First-principles data

According to hybrid DFT (HSE06), Ca2MoO5 in P1 has a cell volume V (Z = 4) of 461.4 Å³. At the r²SCAN+U level, monoclinic Cs2RbFeBr5F in #8 shows a volume of the conventional unit cell (Z = 2) of 689.4 Å³. According to r²SCAN+U, rhombohedral Li2MnF6 in #146 has a volume of the conventional unit cell (hexagonal axes, Z = 3) of 286.2 Å³ and a volume per atom of 10.60 Å³. At the DFT (PBEsol) level, orthorhombic ZnInPO in #26 shows a unit cell volume (Z = 2) of 140.7 Å³. According to DFT (PBEsol), ScIn3N4 in Pm-3m has a volume of the conventional unit cell of 97.69 Å³ and a number of formula units Z of 1. At the r²SCAN+SOC level, trigonal NbWMo4 in #156 shows a conventional cell volume (Z = 1) of 96.13 Å³. At the DFT (LDA) level, BaSrCuP2 in Cmc21 (remark: doubtful: it relaxed to a cell whose proportions differ from the given one's by over 8%) shows a cell volume of 490.9 Å³ and a number of formula units Z of 4. At the DFT (r2SCAN) level, Lu2AsH3 in P-3m1 shows a conventional cell volume (6 atoms) of 75.96 Å³. At the DFT (PBEsol) level, orthorhombic ordered Sr0.5Ca0.5AgCuSi2 in #21 shows a unit-cell volume (20 atoms) of 354.4 Å³ and a volume per atom of 17.72 Å³. According to optB86b-vdW, orthorhombic BaPt3Zn2 in #65 has a unit cell volume (Z = 2) of 229.3 Å³. At the r²SCAN+rVV10 level, tetragonal NaLi2VO4 in #121 shows a unit-cell volume (16 atoms) of 176.6 Å³. According to DFT (r2SCAN), cubic Sc2MoGa in #225 has a unit-cell volume of 292.6 Å³, a number of formula units Z of 4 and a volume per atom of 18.29 Å³. At the DFT (r2SCAN) level, orthorhombic ordered Ta0.25Nb0.75N in #42 shows a unit-cell volume (32 atoms) of 347.2 Å³ and a volume per atom of 10.85 Å³. According to DFT (PBEsol), LaPt2Ga2 in P4/nmm has a unit cell volume of 191.0 Å³ and a number of atoms in the cell of 10. According to PET-MAD-S 1.6 (machine-learned potential), orthorhombic Pt2GeBi in #57 has a unit cell volume (Z = 4) of 320.6 Å³. At the rigid-ion Morse (force field) level, MgO in Pm-3n shows a unit-cell volume (12 atoms) of 180.1 Å³. According to TPSS, rhombohedral InBiTe2 in #166 has a unit cell volume (hexagonal axes, 12 atoms) of 406.5 Å³ and a volume per atom of 33.87 Å³. At the PET-OMat-S (machine-learned potential) level, orthorhombic Mn3CoNi4 in #65 shows a unit cell volume of 188.7 Å³, a number of formula units Z of 2 and a volume per atom of 11.80 Å³. According to DFT (r2SCAN), cubic MgRh2In in #225 has a volume of the unit cell of 249.7 Å³ and a number of atoms in the cell of 16. At the AM05 level, orthorhombic Hf2WSi6 in #21 shows a volume of the unit cell (Z = 2) of 264.8 Å³. At the DFT (PBEsol) level, monoclinic In4GaPAs4 in #8 shows a unit cell volume of 528.6 Å³, a number of formula units Z of 2 and a volume per atom of 26.43 Å³. According to SOGGA, Ti2Zr3WC3 in P3m1 has a cell volume of 131.5 Å³ and a number of atoms in the cell of 9. According to WC, monoclinic NbMo3N4 in #10 has a unit-cell volume (8 atoms) of 80.85 Å³ and a volume per atom of 10.11 Å³. According to DFT (PBEsol), tetragonal Ac2O2BrCl in #99 has a conventional cell volume of 130.2 Å³ and a number of formula units Z of 1. At the DFT (r2SCAN) level, HfW2B3 in Pnma shows a unit cell volume (24 atoms) of 263.8 Å³ and a volume per atom of 10.99 Å³. At the r²SCAN+SOC level, tetragonal GaSn2As in #122 shows a unit cell volume of 465.8 Å³, a number of formula units Z of 4 and a volume per atom of 29.11 Å³. At the rev-vdW-DF2 level, orthorhombic GaB2N3 in #63 shows a unit-cell volume of 240.2 Å³, a number of formula units Z of 4 and a volume per atom of 10.01 Å³. According to r²SCAN+rVV10, monoclinic BiCdSe2I in #12 has a conventional cell volume of 582.4 Å³ and a number of atoms in the cell of 20. At the r²SCAN+rVV10 level, Li7MgSi8O7N9 in P1 shows a unit cell volume of 315.5 Å³, a number of formula units Z of 1 and a volume per atom of 9.860 Å³. According to MACE-MPA-0+D3(BJ) (machine-learned potential), trigonal Ga4TeSe2S in #156 has a conventional cell volume of 201.2 Å³ and a number of formula units Z of 1. According to MACE-MPA-0 (machine-learned potential), monoclinic Mg3ZnSe4 in #12 has a volume of the conventional unit cell of 327.4 Å³ and a number of formula units Z of 2. According to MACE-MPA-0 (machine-learned potential), monoclinic ZrPtNi2Si4 in #6 (remark: doubtful: it relaxed to a cell whose proportions differ from the given one's by over 8%) has a unit cell volume (8 atoms) of 115.3 Å³.